First-principles data

r²SCAN predicts that Y8Zn (#139) has a theoretical band gap of 0.00 eV. r2SCAN0 gives K2Li4LuScSb4 (C2/m) a theoretical band gap of 1.83 eV.